Computed values

1. antifluorite K$_{2}$Se, temperature: 600, doping: 21: scattering in proportion to the density of states in r²SCAN with spin-orbit coupling Seebeck coefficient α with DOS-proportional scattering at a p-type doping level of 10²¹ cm⁻³ and 600 K 255 uV/K